CaLa3Zn2 in #26 | DFT (r2SCAN) (remark: metallic, and in good metals electrons carry most of the heat) | Pugh's ductility index (B/G): 2.03 | speed of longitudinal sound waves: 3.18 km s⁻¹ | transverse acoustic velocity: 1.73 km s⁻¹ | v_m: 1.93 km s⁻¹ | characteristic Debye temperature Θ: 185 K | amorphous limit of the lattice thermal conductivity: 0.38 W/(m·K)
Nb2PtSe4S2 in #12 | r2SCAN+rVV10 (remark: metallic, and in good metals electrons carry most of the heat) | Pugh's ductility index (B/G): 1.76 | speed of longitudinal sound waves: 3.34 km s⁻¹ | transverse acoustic velocity: 1.90 km s⁻¹ | v_m: 2.11 km s⁻¹ | characteristic Debye temperature Θ: 226 K | amorphous limit of the lattice thermal conductivity: 0.51 W/(m·K)
SrIn(BO3)2 in #148 | DFT (r2SCAN) (remark: metallic, and in good metals electrons carry most of the heat) | Pugh's ductility index (B/G): 2.63 | speed of longitudinal sound waves: 5.98 km s⁻¹ | transverse acoustic velocity: 3.00 km s⁻¹ | v_m: 3.37 km s⁻¹ | characteristic Debye temperature Θ: 432 K | amorphous limit of the lattice thermal conductivity: 1.2 W/(m·K)
ZrNbIn2 in #123 | DFT (r2SCAN) (remark: metallic, and in good metals electrons carry most of the heat) | Pugh's ductility index (B/G): 2.13 | speed of longitudinal sound waves: 4.78 km s⁻¹ | transverse acoustic velocity: 2.56 km s⁻¹ | v_m: 2.86 km s⁻¹ | characteristic Debye temperature Θ: 311 K | amorphous limit of the lattice thermal conductivity: 0.73 W/(m·K)
Ca3AuAl3Sn2 in #189 | DFT (r2SCAN) (remark: metallic, and in good metals electrons carry most of the heat) | Pugh's ductility index (B/G): 1.32 | speed of longitudinal sound waves: 4.85 km s⁻¹ | transverse acoustic velocity: 2.98 km s⁻¹ | v_m: 3.29 km s⁻¹ | characteristic Debye temperature Θ: 344 K | amorphous limit of the lattice thermal conductivity: 0.74 W/(m·K)
Sr2NiSi3 in #69 | DFT (r2SCAN) (remark: metallic, and in good metals electrons carry most of the heat) | Pugh's ductility index (B/G): 1.41 | speed of longitudinal sound waves: 5.85 km s⁻¹ | transverse acoustic velocity: 3.53 km s⁻¹ | v_m: 3.90 km s⁻¹ | characteristic Debye temperature Θ: 413 K | amorphous limit of the lattice thermal conductivity: 0.91 W/(m·K)
Li4P2O7 in #2 | DFT (r2SCAN) | Pugh's ductility index (B/G): 1.81 | speed of longitudinal sound waves: 6.55 km s⁻¹ | transverse acoustic velocity: 3.69 km s⁻¹ | v_m: 4.11 km s⁻¹ | characteristic Debye temperature Θ: 552 K | amorphous limit of the lattice thermal conductivity: 1.6 W/(m·K)
CoIr in #62 | DFT (r2SCAN) (remark: metallic, and in good metals electrons carry most of the heat) | Pugh's ductility index (B/G): 2.16 | speed of longitudinal sound waves: 5.12 km s⁻¹ | transverse acoustic velocity: 2.74 km s⁻¹ | v_m: 3.06 km s⁻¹ | characteristic Debye temperature Θ: 392 K | amorphous limit of the lattice thermal conductivity: 1.1 W/(m·K)
TiCo2B4 in #71 | DFT (r2SCAN) (remark: metallic, and in good metals electrons carry most of the heat) | Pugh's ductility index (B/G): 1.41 | speed of longitudinal sound waves: 9.52 km s⁻¹ | transverse acoustic velocity: 5.75 km s⁻¹ | v_m: 6.36 km s⁻¹ | characteristic Debye temperature Θ: 945 K | amorphous limit of the lattice thermal conductivity: 2.9 W/(m·K)
CuFeO3 in R-3 | r2SCAN+U | Pugh's ductility index (B/G): 2.27 | speed of longitudinal sound waves: 7.63 km s⁻¹ | transverse acoustic velocity: 4.02 km s⁻¹ | v_m: 4.49 km s⁻¹ | characteristic Debye temperature Θ: 626 K | amorphous limit of the lattice thermal conductivity: 1.9 W/(m·K)
HfV2H4 in #88 | DFT (r2SCAN) (remark: metallic, and in good metals electrons carry most of the heat) | Pugh's ductility index (B/G): 2.42 | speed of longitudinal sound waves: 5.81 km s⁻¹ | transverse acoustic velocity: 3.00 km s⁻¹ | v_m: 3.36 km s⁻¹ | characteristic Debye temperature Θ: 498 K | amorphous limit of the lattice thermal conductivity: 1.6 W/(m·K)
LaRh4Cu in #187 | DFT (r2SCAN) (remark: metallic, and in good metals electrons carry most of the heat) | Pugh's ductility index (B/G): 2.49 | speed of longitudinal sound waves: 5.15 km s⁻¹ | transverse acoustic velocity: 2.63 km s⁻¹ | v_m: 2.95 km s⁻¹ | characteristic Debye temperature Θ: 342 K | amorphous limit of the lattice thermal conductivity: 0.88 W/(m·K)
Rh4AsP in #123 | DFT (r2SCAN) (remark: metallic, and in good metals electrons carry most of the heat) | Pugh's ductility index (B/G): 2.74 | speed of longitudinal sound waves: 5.87 km s⁻¹ | transverse acoustic velocity: 2.90 km s⁻¹ | v_m: 3.26 km s⁻¹ | characteristic Debye temperature Θ: 397 K | amorphous limit of the lattice thermal conductivity: 1.1 W/(m·K)
Hf3TiRh2 in #99 | DFT (r2SCAN) (remark: metallic, and in good metals electrons carry most of the heat) | Pugh's ductility index (B/G): 2.45 | speed of longitudinal sound waves: 4.48 km s⁻¹ | transverse acoustic velocity: 2.30 km s⁻¹ | v_m: 2.58 km s⁻¹ | characteristic Debye temperature Θ: 294 K | amorphous limit of the lattice thermal conductivity: 0.74 W/(m·K)
MoCoGa in #216 | DFT (r2SCAN) | Pugh's ductility index (B/G): 2.06 | speed of longitudinal sound waves: 6.22 km s⁻¹ | transverse acoustic velocity: 3.38 km s⁻¹ | v_m: 3.77 km s⁻¹ | characteristic Debye temperature Θ: 460 K | amorphous limit of the lattice thermal conductivity: 1.2 W/(m·K)
Fe2Ti2O7 in #12 | r2SCAN+U | Pugh's ductility index (B/G): 3.02 | speed of longitudinal sound waves: 7.54 km s⁻¹ | transverse acoustic velocity: 3.61 km s⁻¹ | v_m: 4.06 km s⁻¹ | characteristic Debye temperature Θ: 524 K | amorphous limit of the lattice thermal conductivity: 1.5 W/(m·K)